First-principles data

Crystal	Space group	Functional	Result
monoclinic Ir2Ga9	Pc, no. 7	r2SCAN meta-GGA	stiffness coefficient c44 65.0 GPa; stiffness coefficient c55 45.3 GPa; stiffness coefficient c66 64.7 GPa; stiffness coefficient c15 -12.9 GPa; stiffness coefficient c25 0.7 GPa; stiffness coefficient c35 -16.0 GPa
monoclinic Cu2SiSe3	Cc, no. 9	r2SCAN meta-GGA	stiffness coefficient c11 124 GPa; stiffness coefficient c12 49.0 GPa; stiffness coefficient c13 42.2 GPa; stiffness coefficient c22 128 GPa; stiffness coefficient c23 45.0 GPa; stiffness coefficient c33 124 GPa
orthorhombic ZnPdPt2O6	Cmmm, no. 65	r2SCAN meta-GGA	stiffness coefficient c44 11.7 GPa; stiffness coefficient c55 68.0 GPa; stiffness coefficient c66 108 GPa
orthorhombic K2Be3SiAs4	C222, no. 21	r2SCAN meta-GGA	stiffness coefficient c44 17.0 GPa; stiffness coefficient c55 55.8 GPa; stiffness coefficient c66 17.4 GPa